DFT results

With optB86b-vdW, we obtain for Ir3Ge7-type Mo3Sb7 a cell volume (Z = 4) of 889.2 Å³.

Calculations on CuSnO2 in P4/nmm with PBE+D3(BJ) yield a cell volume (Z = 2) of 115.1 Å³ and a volume per atom of 14.38 Å³.

Calculations on MnP in P63/mmc with MACE-MPA-0 (machine-learned potential) (remark: not the ground state; doubtful: it relaxed to a cell whose proportions differ from the given one's by over 8%) yield a cell volume of 45.25 Å³ and a number of formula units Z of 2.

With PBEsol, we obtain for MgCu2ZrTe4 in I-42m a cell volume of 467.2 Å³ and a number of atoms in the cell of 16.

With PBEsol, we obtain for Dy2HfRu3 in P4/mmm a cell volume (6 atoms) of 107.3 Å³.

With r²SCAN, we obtain for Hf5ScRh4 in P4/mmm a cell volume (Z = 1) of 181.9 Å³.

Calculations on Mn3Ni8ZnAl4 in P4/mmm with r²SCAN yield a cell volume of 190.7 Å³, a number of formula units Z of 1 and a volume per atom of 11.92 Å³.

With rev-vdW-DF2, we obtain for Al4S4TeSe in Cm a cell volume of 447.2 Å³ and a number of formula units Z of 2.

Calculations on Hf4Se3S5 in Cm with PBE+D3(BJ) yield a cell volume of 545.3 Å³, a number of formula units Z of 2 and a volume per atom of 22.72 Å³.

With SevenNet-0 (machine-learned potential), we obtain for InGaN2 in P3m1 a cell volume of 55.46 Å³ and a number of atoms in the cell of 4.

With r²SCAN, we obtain for Ti2NiGe2 in Pmn21 a cell volume of 1233 Å³ and a number of atoms in the cell of 80.

With MACE-MPA-0+D3(BJ) (machine-learned potential), we obtain for BaSrHfTiO6 in Pmmm a cell volume of 133.6 Å³, a number of formula units Z of 1 and a volume per atom of 13.36 Å³.